Crystal, Symmetry, System, Method, Result
YbNiCu4, F-43m, -, r2SCAN, E above hull 108 meV atom⁻¹; cohesive energy (E_coh) 3.78 eV atom⁻¹; DOS at the Fermi level 0.58 per eV per atom; γ_bare 8.22 mJ/(mol K²); density 9.82 g/cc; formation energy with SOC -0.092 eV atom⁻¹
barium molybdenum oxide (Ba2Mo3O10), "C2/m, monoclinic", -, r2SCAN+U, S_vib(50 K) 34 J/(mol K); S_vib(100 K) 102 J/(mol K); S_vib(200 K) 231 J/(mol K); S_vib(298 K) 336 J/(mol K); S_vib(600 K) 561 J/(mol K); S_vib(1000 K) 742 J/(mol K)
hafnium tantalum vanadium silicide (HfTaVSi6), "P2, monoclinic", -, PBEsol+DMFT, electronic specific heat coefficient C_el/T 6.075 mJ/(mol K²)
FeCo4Ni2 intermetallic, "R3m, rhombohedral", -1.5% (0001) biaxial strain, PBEsol+DMFT, electronic specific heat coefficient C_el/T 89.81 mJ/(mol K²)